DFT results

formula	symmetry	method	remark	net moment per formula unit [μB]
Zr3WN6	Cmc21	r²SCAN	-	0.00
Y2TiAlO6	P4/mmm	optB88-vdW	another spin order may be lower	0.56
K3NaIrO6	R-3c	r²SCAN	-	0.00
Hf4Al3	P6/mmm	r²SCAN	-	0.00